Simulation summary

formula; symmetry; method; volume per atom [Å^3/atom]
rhombohedral ordered Hg0.5Cd0.5S; R3m; DFT-LDA; 24